Simulation summary

According to PBE, Fe6ZnGa [P2/m] has a unit-cell volume (Z = 1) of 97.48 Å³ and a volume per atom of 12.18 Å³.

According to PBEsol, rhombohedral Ga5PAs4 [R3m, #160] has a conventional cell volume (hexagonal axes) of 664.1 Å³ and a number of atoms in the cell of 30.

At the r²SCAN level, MgAg5Zn4 [P4/mmm] shows a volume of the conventional unit cell of 159.9 Å³ and a number of formula units Z of 1.

According to r²SCAN, orthorhombic GaV3Ta2 [Amm2, #38] has a cell volume V (24 atoms) of 361.4 Å³.